DFT results

When monoclinic BeMg2Hg2Se3Te2 [Cm, monoclinic] is calculated with r2SCAN, the conventional cell volume (20 atoms) is 558.0 Å³.

We ran PET-OMat-S (machine-learned potential) on rhombohedral MoHfC2 [R-3m, rhombohedral] and found that its conventional cell volume (hexagonal axes) is 135.8 Å³, its number of atoms in the cell is 12 and its volume per atom is 11.32 Å³.

When orthorhombic AgNaN2O4 [Fdd2, orthorhombic] is calculated with PET-OMAD-S+D3(BJ) (machine-learned potential) (remark: doubtful: it relaxed to a cell whose proportions differ from the given one's by over 8%), the conventional cell volume is 831.8 Å³ and the number of formula units Z is 8.

When hexagonal AuYGe [P6_3mc, hexagonal] is calculated with vdW-DF3-opt2, the conventional cell volume is 124.3 Å³ and the number of formula units Z is 2.

When tetragonal InCu3Pd4 [P4/nmm, tetragonal] is calculated with r2SCAN, the conventional cell volume (16 atoms) is 226.4 Å³.

When chalcopyrite BeGeN2 is calculated with TM, the conventional cell volume is 147.1 Å³, the number of formula units Z is 4 and the volume per atom is 9.191 Å³.

When cubic TlInPt [F-43m, cubic] is calculated with r2SCAN, the conventional cell volume (Z = 4) is 278.5 Å³ and the volume per atom is 23.21 Å³.

When orthorhombic PbRb2PBr [Cmmm, orthorhombic] is calculated with PET-OMAD-S (machine-learned potential), the conventional cell volume is 373.6 Å³ and the number of atoms in the cell is 10.

We ran PBE on tetragonal HgSr5Ge2 [I4/mcm, tetragonal] and found that its conventional cell volume (32 atoms) is 1126 Å³.

When orthorhombic NbSb2O7F [Cmmm, orthorhombic] is calculated with SevenNet-0 (machine-learned potential), the conventional cell volume is 277.6 Å³ and the number of atoms in the cell is 22.

When triclinic Al4Cu12Ge3SiS20 [P1, triclinic] is calculated with r2SCAN, the conventional cell volume is 726.4 Å³ and the number of formula units Z is 1.

We ran r2SCAN on tetragonal NiCo3Mn4 [I4/mmm, tetragonal] and found that its conventional cell volume (Z = 2) is 187.4 Å³.

When orthorhombic IrYSe3 [Pnma, orthorhombic] is calculated with HSE06+D3, the conventional cell volume (20 atoms) is 396.2 Å³ and the volume per atom is 19.81 Å³.

When monoclinic MgAg2SiS2Se2 [C2, monoclinic] is calculated with PBEsol, the conventional cell volume is 363.5 Å³ and the number of formula units Z is 2.

We ran r²SCAN+rVV10 on tetragonal MgYLa2N [P4/mmm, tetragonal] and found that its conventional cell volume is 130.3 Å³ and its number of atoms in the cell is 5.

We ran PET-OMAD-S (machine-learned potential) on cubic YP [Fm-3m, cubic] and found that its conventional cell volume is 175.9 Å³ and its number of atoms in the cell is 8.

We ran r²SCAN+rVV10 on monoclinic RhGeTe4 [P2/m, monoclinic] and found that its conventional cell volume (Z = 1) is 151.4 Å³.

When tetragonal Al4InTi5 [P4/mmm, tetragonal] is calculated with PBEsol, the conventional cell volume is 163.0 Å³, the number of atoms in the cell is 10 and the volume per atom is 16.30 Å³.

We ran PW91 on PbCl2-type CaF2 and found that its conventional cell volume (Z = 4) is 154.0 Å³ and its volume per atom is 12.83 Å³.

When orthorhombic Ge5Si [Imm2, orthorhombic] is calculated with HSE06, the conventional cell volume (Z = 2) is 269.0 Å³.

When trigonal Al5InSbAs5 [P3m1, trigonal] is calculated with r2SCAN, the conventional cell volume is 297.6 Å³, the number of formula units Z is 1 and the volume per atom is 24.80 Å³.

When rhombohedral ZnMgS2 [R-3m, rhombohedral] is calculated with PBEsol, the conventional cell volume (hexagonal axes, 12 atoms) is 199.4 Å³.

We ran r2SCAN on orthorhombic Al6Cu2Nb [Fmmm, orthorhombic] and found that its conventional cell volume (Z = 4) is 533.5 Å³.

We ran r2SCAN on trigonal V4Na5O8 [P-3m1, trigonal] and found that its conventional cell volume is 191.8 Å³, its number of atoms in the cell is 17 and its volume per atom is 11.28 Å³.

When monoclinic CrMn2BrCl5 [Cm, monoclinic] is calculated with r²SCAN+U+rVV10, the conventional cell volume (18 atoms) is 425.3 Å³.

We ran SevenNet-0 (machine-learned potential) on cubic SnAu4Mg [F-43m, cubic] and found that its conventional cell volume is 493.4 Å³ and its number of formula units Z is 4.

We ran r²SCAN+D4 on vulcanite CuTe [Pmmn] and found that its conventional cell volume is 91.36 Å³ and its number of atoms in the cell is 4.

When monoclinic ZnCa4O5 [C2/m, monoclinic] is calculated with r2SCAN, the conventional cell volume (Z = 2) is 257.8 Å³ and the volume per atom is 12.89 Å³.

When distorted antiperovskite Ca3AsN is calculated with r²SCAN+rVV10, the conventional cell volume (Z = 4) is 422.2 Å³ and the volume per atom is 21.11 Å³.

When Bi2MoO6 [I-42m] is calculated with r2SCAN, the conventional cell volume is 281.9 Å³ and the number of atoms in the cell is 18.

We ran GFN1-xTB (tight binding) on h-BN [P63/mmc] and found that its conventional cell volume is 36.76 Å³, its number of formula units Z is 2 and its volume per atom is 9.189 Å³.

We ran MACE-MPA-0 (machine-learned potential) on cubic YLa3N [Pm-3m, cubic] and found that its conventional cell volume is 142.9 Å³ and its number of atoms in the cell is 5.